Simulation summary

Task: estimate the GGA-PBEsol result for tetragonal BrINa<sub>4</sub>O (#107).
Answer: cell volume V (Z = 2) 320.4 Å³ and volume per atom 22.89 Å³

Q: What does HISS give for MgPbSSe (C2/m)?
A: The cell volume is 371.4 Å³, the number of formula units Z is 4 and the volume per atom is 23.21 Å³.

Task: estimate the r²SCAN result for Ti$_2$CN (R$\bar{3}$m).
Answer: unit cell volume (hexagonal axes, Z = 3) 117.5 Å³

Q: What does r2SCAN+U give for ZnCo$_2$MnO$_4$ (Pm)?
A: The unit cell volume is 98.00 Å³, the number of formula units Z is 1 and the volume per atom is 12.25 Å³.

Task: estimate the r²SCAN result for Ta$_5$NbC$_3$ (P31m).
Answer: volume of the unit cell 124.7 Å³, number of formula units Z 1 and volume per atom 13.85 Å³

Q: What does r²SCAN give for Fe2Ge8As3P5 (P1)?
A: The volume of the unit cell is 325.6 Å³ and the number of formula units Z is 1.

Q: What does DFT-LDA give for Sr$_2$HgGe (Pm$\bar{3}$m)?
A: The unit cell volume is 437.8 Å³ and the number of formula units Z is 4.

Q: What does rev-vdW-DF2 give for Mg$_2$Ga$_2$S$_5$ (P$\bar{3}$m1)?
A: The volume of the conventional unit cell is 182.0 Å³, the number of formula units Z is 1 and the volume per atom is 20.22 Å³.

Task: estimate the r²SCAN result for Rb2TiF6 (P-3m1).
Answer: unit-cell volume 144.0 Å³ and number of atoms in the cell 9

Task: estimate the SevenNet-0 (machine-learned potential) result for Ca2AlTaO6 (R-3).
Answer: cell volume V (hexagonal axes) 342.6 Å³ and number of formula units Z 3

Q: What does r2SCAN+rVV10 give for BeCO$_3$ (P6$_3$/m)?
A: The unit cell volume is 100.8 Å³ and the number of atoms in the cell is 10.

Q: What does GGA-PBEsol give for PbCu$_3$S$_2$Se$_2$ (Fmm2)?
A: The volume of the unit cell is 669.6 Å³ and the number of atoms in the cell is 32.

Q: What does vdW-DF-cx give for ferroelectric LiNbO3 (R3c)?
A: The volume of the unit cell (hexagonal axes) is 318.0 Å³ and the number of atoms in the cell is 30.

Q: What does r²SCAN give for CuCr$_5$S$_8$ (I$\bar{4}$m2)?
A: The unit-cell volume is 492.2 Å³ and the number of atoms in the cell is 28.

Task: estimate the GGA-PBEsol result for ScIn$_2$YN$_4$ (Pmm2).
Answer: unit cell volume (8 atoms) 125.6 Å³

Q: What does r²SCAN give for Hg2SnGeP4 (I-4)?
A: The unit cell volume is 382.3 Å³ and the number of atoms in the cell is 16.

Task: estimate the GGA-PBEsol result for In$_7$P$_2$As$_3$Sb$_2$ (R3m).
Answer: unit-cell volume (hexagonal axes, 42 atoms) 1223 Å³

Task: estimate the r2SCAN+U result for orthorhombic FeGaO3 (Pna21).
Answer: unit-cell volume (40 atoms) 418.4 Å³

Q: What does HSE12s give for HfIr (P4/mmm)?
A: The unit cell volume is 33.85 Å³ and the number of atoms in the cell is 2.

Q: What does GGA-PBEsol give for CaZnGe (P63/mmc)?
A: The unit cell volume is 125.7 Å³, the number of formula units Z is 2 and the volume per atom is 20.95 Å³.

Q: What does PET-MAD-S 1.6 (machine-learned potential) give for InAlPSb (R3m)?
A: The cell volume V (hexagonal axes) is 326.3 Å³, the number of atoms in the cell is 12 and the volume per atom is 27.20 Å³.

Task: estimate the r²SCAN result for WAu$_3$ (Pmmm).
Answer: cell volume (4 atoms) 67.80 Å³

Q: What does r²SCAN give for NbV$_4$Ga$_3$ (Cmmm)?
A: The volume of the unit cell is 232.8 Å³ and the number of formula units Z is 2.

Q: What does SevenNet-l3i5 (machine-learned potential) give for InAl$_4$P$_3$As$_2$ (Imm2)?
A: The unit cell volume is 459.1 Å³ and the number of atoms in the cell is 20.